DFT results

Within r2SCAN, tetragonal K<sub>14</sub>Cu<sub>30</sub>Au<sub>15</sub> (#123) (wavelength: 633, thickness: 10) is found to have a plasma energy (minimum over polarisation directions) of 0.71 eV, a ratio of the two largest principal plasma energies (smaller/larger) of 1, a photon-energy span of the optically clear window above the lowest-lying plasmon mode of 0.00 eV, a reflectivity R(λ = 633 nm) of 28 %, a quasi-static Q<sub>LSPR</sub> (−ε<sub>1</sub>/ε<sub>2</sub>) at 633 nm of 0.00 and a L* colour parameter of 62.
Within r2SCAN, monoclinic ZnSc<sub>8</sub>Ti<sub>9</sub>N<sub>18</sub> (#12) is found to have a plasma energy (minimum over polarisation directions) of 3.73 eV, a ratio of the two largest principal plasma energies (smaller/larger) of 0.94, a solar absorptance of a flat surface of 49 %, a visible light transmission (VLT) at 10 nm film thickness of 73 %, a quasi-static Q<sub>LSPR</sub> (−ε<sub>1</sub>/ε<sub>2</sub>) at 633 nm of 0.00 and a reflectivity R(λ = 633 nm) of 10 %.
hexagonal KW<sub>3</sub>S<sub>3</sub> (#176) was studied in r2SCAN, where its plasma energy (minimum over polarisation directions) equals 0.04 eV, its ratio of the two largest principal plasma energies (smaller/larger) equals 0.01, its solar absorptance of a flat surface equals 68 %, its visible light transmission (VLT) at 200 nm film thickness equals 7 %, its quasi-static Q<sub>LSPR</sub> (−ε<sub>1</sub>/ε<sub>2</sub>) at 555 nm equals 0.00 and its reflectivity R(λ = 555 nm) equals 31 %.